According to DFT (r2SCAN), PdTiF₆ (R3̄, No. 148) has a net magnetisation of 0.00 μB per formula unit.
According to DFT (r2SCAN), ScRhAs (P6̄2m, No. 189) has a net magnetisation of 0.00 μB per formula unit.
According to DFT (r2SCAN), Sc₂TeSe (R3̄m, No. 166) has a net magnetisation of 0.00 μB per formula unit.
According to r2SCAN+U+rVV10, Ba₂S₃ (I4₁md, No. 109) has a net magnetisation of 0.00 μB per formula unit.
At the DFT (PBEsol) level, MnPtNi₆ (P4/mmm, No. 123) (remark: another spin order may be lower) shows a net magnetisation of 6.58 μB per formula unit.
At the DFT (r2SCAN) level, Al₂₄TiB₇N₃₂ (P1, No. 1) (remark: the magnetic order is undecided) shows a net magnetisation of 1.00 μB per formula unit.
According to optB88-vdW, La₂CuN₃ (Immm, No. 71) has a net magnetisation of 0.00 μB per formula unit.
At the DFT-LDA level, Pu₂Pt₂Pb (P4/mbm, No. 127) (remark: another spin order may be lower) shows a net magnetisation of 10.15 μB per formula unit.